crystal & space group & functional & remark & ΔH$_f$ [eV atom⁻¹] \\
\hline
BaRhSnSr & R3m, No. 160 & DFT-PBEsol & - & -0.45 \\
Ca2N2S & C2/c & DFT (LDA) & - & -1.43 \\
Ge$_2$MgSc$_2$ & P4/mbm, No. 127 & SevenNet-l3i5 (machine-learned potential) & - & -0.70 \\
CoNbPdSi$_2$ & I-4m2, No. 119 & DFT (LDA) & doubtful: it includes the strain energy of another functional's geometry & -0.51 \\
Ag$_2$NiSn & P4/mmm, No. 123 & DFT-HSE06 & doubtful: it includes the strain energy of another functional's geometry & 0.06 \\
CoRh$_2$Sn & I4/mmm, No. 139 & PET-OMat-S (machine-learned potential) & - & -0.18 \\
AuPt$_2$Zn & P4/mmm, No. 123 & r2SCAN+rVV10 & doubtful: it includes the strain energy of another functional's geometry & -0.28 \\
F$_6$PtTl$_2$ & P-3m1, No. 164 & DFT-PBEsol & - & -1.64 \\
Ti5Pt4Al & P4/mmm & MACE-MPA-0 (machine-learned potential) & - & -0.76 \\
GeNaP & P3m1, No. 156 & PET-OMat-S+D3(BJ) (machine-learned potential) & - & -0.31 \\
AsGa$_4$P$_3$ & P3m1, No. 156 & DFT-PBEsol & - & -0.37 \\
Cd4ZnSe5 & I-4m2 & AM05 & - & -0.57 \\